DFT results

A chlorine antisite on the oxygen site in Cl1 Na3 O1 [Pm-3m, no. 221] was studied in r²SCAN with HSE06 band edges, where its E(+/0) - E_VBM equals 3.56 eV and its E_CBM - E(+/0) equals 0.02 eV. Al4 Mn1 Pd2 [R-3m, no. 166] was studied in LDA, where its net magnetization equals 0.2 μB/atom. Ag1 Na3 O2 [Ibam, no. 72] was studied in HSE06, where its calculated lowest direct bandgap equals 2.48 eV and its calculated band gap in the presence of spin-orbit coupling equals 2.27 eV. Within r2SCAN, Au1 Ca2 Zn1 [P2_1/m, no. 11] is found to have an average partial charge on calcium by Bader partitioning of 1.35 e, an average partial charge on gold by Bader partitioning of -1.83 e and an average partial charge on zinc by Bader partitioning of -0.88 e. Within r²SCAN+SOC, holes in CsAuSe3 [C2/c] (remark: The undoped crystal's own electrons and holes change the coefficient by 10 μV/K or more up to 10¹⁸ per cm³ at 900 K, and the second set's often at heavier doping and lower temperature too. Those values hang on the gap, and on giving electrons and holes the same relaxation time. r2SCAN usually makes a gap too narrow. HSE06 gives these bands a gap of 1.71 eV) is found to have a Seebeck coefficient S at T = 300 K and doping concentration 1e+18 cm⁻³ of 514 μV/K, a Seebeck coefficient S at T = 300 K and doping concentration 1e+19 cm⁻³ of 318 μV/K, a Seebeck coefficient S at T = 300 K and doping concentration 1e+20 cm⁻³ of 145 μV/K and a Seebeck coefficient S at T = 300 K and doping concentration 1e+21 cm⁻³ of 63 μV/K. Pd1 Sc1 Sn1 [P-62m, no. 189] was studied in r2SCAN, where its volume per atom equals 19 Å3/atom. Hole carriers in Pd1 S2 [C2/m, no. 12] was studied in r²SCAN+SOC (remark: The undoped crystal's own electrons and holes change the coefficient by 10 μV/K or more up to 10¹⁹ per cm³ at 300 K, up to 10²⁰ at 600 K and up to 10²⁰ at 900 K, and the second set's often at heavier doping and lower temperature too. Those values, of which some even have their sign reversed, hang on the gap, and on giving electrons and holes the same relaxation time. r2SCAN usually makes a gap too narrow. HSE06 gives these bands a gap of 0.84 eV), where its maximum S²σ/τ at 300 K equals 12 ×10¹⁰ W/(m K² s), its maximum S²σ/τ at 600 K equals 27 ×10¹⁰ W/(m K² s) and its maximum S²σ/τ at 900 K equals 31 ×10¹⁰ W/(m K² s). Within HSE06, Bi1 Rh1 S2 [P3m1, no. 156] is found to have a calculated band-gap energy of 0.0 eV. Cu1 Mn1 [P4/mmm, no. 123] was studied in PBEsol+DMFT, where its maximum long-time d-shell magnetic moment in the paramagnetic phase equals 3.548 μ_B and its instantaneous d-shell moment (maximum over sites) equals 3.690 μ_B. MgGa2S4 [R-3m] (at 600 K) was studied in r²SCAN+rVV10, where its a-axis lattice thermal conductivity of a single 100 nm grain equals 7.3 W/(m K), its lattice contribution to the thermal conductivity along b within one grain of size 100 nm equals 7.3 W/(m K) and its phonon thermal conductivity in the c direction inside one 100 nm grain equals 0.71 W/(m K). Au6 Ba2 Sn3 [P-62m, no. 189] was studied in r2SCAN, where its DOS(EF) equals 0.43 per eV per atom. Na2SrCeTe4 [P2/m] was studied in r²SCAN shifted to the HSE06 gap+SOC, where its n∞ equals 2.69, its electronic dielectric constant equals 7.22, its refractive index at 589 nm equals 2.99, its Δn (long-wavelength limit) equals 0.246, its birefringence at 589 nm equals 0.324 and its absorption threshold for vertical transitions at α = 1 μm⁻¹ equals 1.38 eV. O on N's site in Ba(N3)2 [P21/m] (site 2e at 0.78 0.25 0.58, in equilibrium with the phases into which the crystal would decompose) was studied in r²SCAN with HSE06 band edges (remark: further charges may be stable), where its formation energy with the Fermi level at midgap equals 2.83 eV. Co7 Pt1 [Fm-3m, no. 225] was studied in r2SCAN, where its bare Drude plasma energy equals 6.07 eV, its −ε′/ε″ (633 nm) equals 0.43, its solar-weighted absorptance of an optically thick sample equals 29 %, its daylight transmittance of a 10 nm film equals 21 % and its interband ε2 averaged over 800–2500 nm equals 53. Within r2SCAN, Au1 Ir2 Y5 [I4/mcm, no. 140] (remark: metallic, and in good metals electrons carry most of the heat) is found to have a bulk/shear modulus ratio of 3.55, a longitudinal wave velocity of 3.47 km/s, a shear-wave speed cs of 1.57 km/s, a vm of 1.77 km/s, a Debye temperature θD of 182 K and a minimum lattice thermal conductivity κ_min of 0.44 W/(m K). KCaVCl6 [P-31c] was studied in r²SCAN+U+rVV10, where its magnetic moment at the V site equals 1.76 μ_B. Within r²SCAN+SOC, Hf2FeAg [P4/mmm] is found to have a Fe orbital magnetic moment (spin quantization axis along c) of 0.043 μ_B and a local orbital moment on Fe for spin quantisation along the a axis of 0.032 μ_B. Within HSE06, hole carriers in O10 Sc2 Se3 [P2_1/c, no. 14] (remark: The holes are so heavy that they may hop rather than move in bands, which the calculation assumes) is found to have a Seebeck coefficient S at T = 600 K and doping concentration 1e+18 cm⁻³ of 746 μV/K, a Seebeck coefficient S at T = 600 K and doping concentration 1e+19 cm⁻³ of 547 μV/K, a Seebeck coefficient S at T = 600 K and doping concentration 1e+20 cm⁻³ of 348 μV/K and a Seebeck coefficient S at T = 600 K and doping concentration 1e+21 cm⁻³ of 148 μV/K. Within HSE06, a neutral titanium-site vacancy (site 1 of 2) in Sc1 Ti3 [Pmmn, no. 59] (32-atom host supercell, Ti-rich regime) (remark: doubtful: it includes the strain energy of another functional's geometry) is found to have a ΔEf of 2.6 eV. Al1 Gd3 O6 [Cmc2_1, no. 36] was studied in r2SCAN, where its formation enthalpy equals -3.6 eV atom⁻¹. Cu1 Lu1 Pb1 Se3 [Cmcm, no. 63] was studied in r2SCAN, where its valence-band separation Ev1 − Ev2 equals 0.05 eV. Within r²SCAN+rVV10, Br9 Cd2 Mg1 Rb3 [P-3m1, no. 164] is found to have a valence-band separation Ev1 − Ev2 of 0.00 eV. Within r²SCAN+U, CaNiF5 [C2/c] (remark: without LO-TO splitting) is found to have a highest optical phonon frequency at Γ of 661 cm-1. Within PET-OMat-S (machine-learned potential), Au1 Cu2 In1 [I-4m2, no. 119] is found to have an elastic modulus C11 of 118.7 GPa, an elastic modulus C12 of 120.9 GPa, an elastic modulus C13 of 93.63 GPa, an elastic modulus C33 of 157.8 GPa and an elastic modulus C44 of 34.07 GPa.